We ran r2SCAN with HSE06 band edges on O vacancy in SrV2O6 (C2/m) (site 4i at 0.02 0 0.68) (remark: further charges may be stable; The perfect crystal gains by a distortion that a defect or a carrier set off in another calculation, so it is probably unstable at 0 K, and these numbers are for the undistorted form) and found that its number of unpaired electrons per defect of charge +2 is 0.00 and its number of unpaired electrons per defect of charge +1 is 1. We ran r2SCAN+rVV10 with HSE06 band edges on a missing Cd atom (v_Cd) in ordered CdTe0.25Se0.75 (R3m, #160) (site at 0 0 0, multiplicity 3, Wyckoff letter a) (remark: further charges may be stable) and found that its number of unpaired electrons per defect of charge -1 is 1 and its number of unpaired electrons per defect of charge -2 is 0.00. We ran r2SCAN with HSE06 band edges on an As self-interstitial (As_i) in chalcopyrite magnesium silicon arsenide and found that its number of unpaired electrons per defect of charge +2 is 1, its number of unpaired electrons per defect of charge +1 is 0.00, its number of unpaired electrons per defect of charge 0 is 1 and its number of unpaired electrons per defect of charge -1 is 0.00. When a N-on-Al antisite defect (N_Al) in Al5C3N (P63/mmc, #194) (Wyckoff 4f, x = 1/3, y = 2/3, z = 0.05) is calculated with r2SCAN with HSE06 band edges (remark: further charges may be stable), the number of unpaired electrons per defect of charge 0 is 0.00, the number of unpaired electrons per defect of charge -3 is 1 and the number of unpaired electrons per defect of charge -4 is 0.00. We ran r2SCAN+rVV10 with HSE06 band edges on As-site C (C_As) in Al2Sr3As4 (C2/c, #15) (crystallographic site 8f, atomic coordinates (0.16, 0.08, 0.57)) (remark: further charges may be stable) and found that its number of unpaired electrons per defect of charge 0 is 1 and its number of unpaired electrons per defect of charge -1 is 0.00. When Se-site N (N_Se) in sodium triselenide (Pnma, #62) (Wyck. 4c, x/a = 0.38, y/b = 0.25, z/c = 0.2) is calculated with r2SCAN with HSE06 band edges (remark: further charges may be stable), the number of unpaired electrons per defect of charge 0 is 1 and the number of unpaired electrons per defect of charge -1 is 0.00. We ran r2SCAN with HSE06 band edges on N on S's site in Cu2AlBS4 (I-4) and found that its number of unpaired electrons per defect of charge 0 is 1 and its number of unpaired electrons per defect of charge -1 is 0.00. When O-site F (F_O) in ScLu3O6 (R-3, #148) (crystallographic site 18f, atomic coordinates (0.03, 0.21, 0.4)) is calculated with r2SCAN with HSE06 band edges, the number of unpaired electrons per defect of charge +1 is 0.00, the number of unpaired electrons per defect of charge 0 is 1 and the number of unpaired electrons per defect of charge -1 is 0.00. When P-site Ge (Ge_P) in Cu2P7 (C2/m, #12) (Wyckoff position 8j (0.12, 0.34, 0.17)) is calculated with r2SCAN with HSE06 band edges, the number of unpaired electrons per defect of charge 0 is 1 and the number of unpaired electrons per defect of charge -1 is 0.00. We ran r2SCAN with HSE06 band edges on Ba-site La (La_Ba) in BaGeOF4 (Pbcm, #57) (remark: further charges may be stable) and found that its number of unpaired electrons per defect of charge +1 is 0.00 and its number of unpaired electrons per defect of charge 0 is 1. When a missing Mg atom (v_Mg) in Sn2CdMgAs4 (I-4, #82) is calculated with r2SCAN+rVV10 with HSE06 band edges, the number of unpaired electrons per defect of charge +1 is 1, the number of unpaired electrons per defect of charge 0 is 0.00 and the number of unpaired electrons per defect of charge -2 is 0.00. We ran r2SCAN+rVV10 with HSE06 band edges on O-site F (F_O) in C2H10As2N2O4 (C2/c, #15) (crystallographic site 8f, atomic coordinates (0.16, 0.5, 0.52)) and found that its number of unpaired electrons per defect of charge +1 is 0.00, its number of unpaired electrons per defect of charge 0 is 1 and its number of unpaired electrons per defect of charge -1 is 0.00. When a K-on-Mg antisite defect (K_Mg) in Mg2K2AsP (P4mm, #99) is calculated with r2SCAN+rVV10 with HSE06 band edges (remark: further charges may be stable), the number of unpaired electrons per defect of charge 0 is 1 and the number of unpaired electrons per defect of charge -1 is 0.00. We ran r2SCAN with HSE06 band edges on a Ge self-interstitial (Ge_i) in lithium orthogermanate (Cmcm, #63) and found that its number of unpaired electrons per defect of charge +4 is 0.00, its number of unpaired electrons per defect of charge +3 is 1, its number of unpaired electrons per defect of charge +2 is 0.00, its number of unpaired electrons per defect of charge 0 is 0.00, its number of unpaired electrons per defect of charge -1 is 1 and its number of unpaired electrons per defect of charge -2 is 0.00. When an interstitial H atom (H_i) in SnAu2BaS4 (C2221, #20) is calculated with r2SCAN+rVV10 with HSE06 band edges, the number of unpaired electrons per defect of charge +1 is 0.00, the number of unpaired electrons per defect of charge 0 is 1 and the number of unpaired electrons per defect of charge -1 is 0.00. When Li-site Mn (Mn_Li) in Li2KAsSe4 (I-42m, #121) is calculated with r2SCAN+rVV10 with HSE06 band edges (remark: further charges may be stable), the number of unpaired electrons per defect of charge +1 is 5 and the number of unpaired electrons per defect of charge 0 is 4. When a missing S atom (v_S) in Ga2CuAsS2 (I-4m2, #119) is calculated with r2SCAN with HSE06 band edges, the number of unpaired electrons per defect of charge 0 is 0.00, the number of unpaired electrons per defect of charge -1 is 1 and the number of unpaired electrons per defect of charge -2 is 0.00. We ran r2SCAN+rVV10 with HSE06 band edges on a missing Cd atom (v_Cd) in In4CdAs4Se (R3m, #160) (remark: further charges may be stable) and found that its number of unpaired electrons per defect of charge -1 is 1 and its number of unpaired electrons per defect of charge -2 is 0.00. When an interstitial H atom (H_i) in SnSrTeO6 (P312, #149) is calculated with r2SCAN with HSE06 band edges, the number of unpaired electrons per defect of charge +1 is 0.00, the number of unpaired electrons per defect of charge 0 is 1 and the number of unpaired electrons per defect of charge -1 is 0.00. When Lu-site Zr (Zr_Lu) in BiLuO3 (C2/c, #15) (Wyck. 4c, x/a = 0.25, y/b = 0.25, z/c = 0) is calculated with r2SCAN with HSE06 band edges, the number of unpaired electrons per defect of charge +1 is 0.00, the number of unpaired electrons per defect of charge 0 is 1 and the number of unpaired electrons per defect of charge -1 is 0.00.